formula, space group, functional, remark, magnetic moment per formula unit [μB]
MgTiN2, R-3m, r²SCANh, -, 0.00
NiPtHfO₆, P4₂nm, r²SCAN+U, -, 0.00
Fr₂PdBr₄, I4/mmm, DFT (r2SCAN), -, 0.00
Na₂NpTe₃, C2/m, r²SCAN+rVV10, -, 0.00
RuCo₄Ni₂, I4mm, OFR2, another spin order may be lower, 7.35
V₄Fe₃Co, P4/mmm, DFT (r2SCAN), -, 0.10
Ca₅Y, P4/mmm, DFT (r2SCAN), -, 0.00
LiAlS₄, P2₁/c, DFT (r2SCAN), -, 0.00
HoZnAsO, R3̄m, r²SCAN+rVV10, 4f moments left out, 0.00
CsLuO2, I-42d, r²SCANh, -, 0.00
dirubidium tungstate, C2/m, DFT (r2SCAN), -, 0.00
Li2NiFeO4, P2/c, r²SCAN+U, -, 4.0
SnMo₂O₅, Cc, r²SCAN+rVV10, -, 0.00
Zn₂FeV₃O₁₁, P1̄, hybrid DFT (HSE06), -, 0.00
Al₂Np₂O₅, P4/mmm, DFT (r2SCAN), -, 0.00
Na4F3, R-3m, DFT (r2SCAN), -, 0.00
HfMoVTe₆, P3m1, rev-vdW-DF2, another spin order may be lower, 1.22
brookite (titanium(IV) oxide), -, DFT (r2SCAN), -, 0.00
Rb₇Hf₃₂Cl₃₉, C2/m, r²SCAN+rVV10, -, 0.00
Pd₃Sb₂Te₂, R3̄m, rev-vdW-DF2, -, 0.00
FeCo₅In₄, P4/mmm, DFT (r2SCAN), -, 5.65
Tl₃ScSi₂Te₆, P3̄1c, r²SCAN+rVV10, -, 0.00
cubic perovskite caesium lead fluoride, -, DFT (PBE), -, 0.00
Al₄SnSb₂Se, I4̄2m, r²SCAN+rVV10, -, 0.00